compound; symmetry; system; theory; remark; result
CrNi12Pt3; P4/mmm; -; DFT-r2SCAN; -; "magnetisation 0.58 T; spin polarisation at Fermi level -57 %"
orthorhombic Zn3 Zr2; Cmcm; -; DFT-r2SCAN; -; "states at the Fermi level per eV per atom of its element (Zr 4d) 1.31; states at the Fermi level per eV per atom of its element (Zn 3d) 0.022"
orthorhombic Cu10 La1 Mg1; Pmmm; -; DFT-r2SCAN; -; "states at the Fermi level per eV per atom of its element (La 5d) 1.00; states at the Fermi level per eV per atom of its element (La 4f) 0.093; states at the Fermi level per eV per atom of its element (Cu 3d) 0.10"
cubic Hf1 Mn1 Ru2; Fm-3m; -; DFT-r2SCAN; -; "states at the Fermi level per eV per atom of its element (Hf 5d) 0.33; states at the Fermi level per eV per atom of its element (Mn 3d) 0.39; states at the Fermi level per eV per atom of its element (Ru 4d) 0.69"
monoclinic Co3 F8 Tl2; C2/m; -; r2SCAN+U+rVV10; -; "hole mass within layers 5.2 m_e; hole density of states mass 2.6 m_e; effective density of valence states at 300 K 1.1e+20 per cm³; distance to the next valence band of its spin 0.16 eV; distance to the valence top of the other spin 0.65 eV"
monoclinic Al1 Cu1 P2 S6; P2_1/c; -; r2SCAN+D4; -; "density 2.86 g/cm³; energy above competing phases -4 meV/atom"
CrVO4-type indium phosphate; -; chlorine substitutional on oxygen, Wyckoff position 8f (0, 0.25, 0.06); r2SCAN with HSE06 band edges; -; "zero phonon line (hole capture at charge 0) 3.85 eV; relaxation energy (hole capture at charge 0) 1.41 eV; mean phonon energy (hole capture at charge 0) 66 meV; lower bound on the Huang Rhys factor (hole capture at charge 0) 21.4; classical barrier to nonradiative capture (hole capture at charge 0) 1.06 eV; emission peak if radiative (hole capture at charge 0) 2.44 eV"
orthorhombic Ge4 Se9; Pca2_1; arsenic substitutional on selenium, site 4a: 0.15 0.3 0.09; r2SCAN+rVV10 with HSE06 band edges; -; "zero phonon line (hole capture at charge -1) 1.37 eV; relaxation energy (hole capture at charge -1) 0.26 eV; mean phonon energy (hole capture at charge -1) 28 meV; classical barrier to nonradiative capture (hole capture at charge -1) 1.18 eV; emission peak if radiative (hole capture at charge -1) 1.11 eV; emission width at 300 K (hole capture at charge -1) 0.29 eV"
Li2O/Nb2O5-doped TeO2 glass (15 mol% Li2O and 5 mol% Nb2O5); -; -; r2SCAN+rVV10; a learned potential made the glass; "mean Born charge (Li) 1.17 e; mean Born charge (Nb) 5.78 e; mean Born charge (O) -2.12 e; mean Born charge (Te) 4.15 e"
monoclinic Ni1 Pd1 Ta1 Te3; P2_1/m; -; r2SCAN+rVV10; -; states at the Fermi level 0.37 per eV per atom
monoclinic Ac1 Ce2 K3 S6; C2/m; -; r2SCAN+rVV10; -; formation energy -2.16 eV/atom
trigonal Al8 La1 Sc3; P3m1; -; DFT-r2SCAN; -; "plasma frequency 3.38 eV; rms Fermi velocity 3.90 ×10⁵ m/s; resistivity times mean free path 18.1 ×10⁻¹⁶ Ω m²; lowest plasma frequency 3.29 eV; highest plasma frequency 3.57 eV; resistivity times mean free path along best axis 17.6 ×10⁻¹⁶ Ω m²"
Ag2Te2S; C2/m; -; r2SCAN+rVV10; -; computed band gap 0.00 eV
MgIrP; P21/c; -; DFT-r2SCAN; -; "interband ε2 (3 eV) 15; interband ε2 (5 eV) 10"
orthorhombic As1 S1 Sc3 Se1; Imm2; -0.5% equibiaxial strain in (001); DFT-r2SCAN; -; "longest distance from Sc to its first shell of neighbours 2.792 Å; strain normal to the (001) plane 0.345 %"
monoclinic Ba2 Ge1 S2 Te2; P2_1/m; holes; r2SCAN with spin–orbit coupling; The undoped crystal's own electrons and holes change the coefficient by 10 μV/K or more up to 10¹⁸ per cm³ at 900 K, and the second set's often at heavier doping and lower temperature too. Those values hang on the gap, and on giving electrons and holes the same relaxation time. r2SCAN usually makes a gap too narrow. HSE06 gives these bands a gap of 1.49 eV; "Seebeck coefficient at 900 K (doping 1e+18 per cm³) 574 μV/K; Seebeck coefficient at 900 K (doping 1e+19 per cm³) 400 μV/K; Seebeck coefficient at 900 K (doping 1e+20 per cm³) 212 μV/K; Seebeck coefficient at 900 K (doping 1e+21 per cm³) 69 μV/K"